Calculated properties

* ZnO-ZrO2-Ga2O3-SnO2 glass (30.4 mol% ZrO2, 8.7 mol% Ga2O3 and 7.6 mol% SnO2, balance ZnO): r2SCAN+rVV10 (remark: a learned potential made the glass) high-frequency dielectric constant 4.22, static dielectric constant 17.6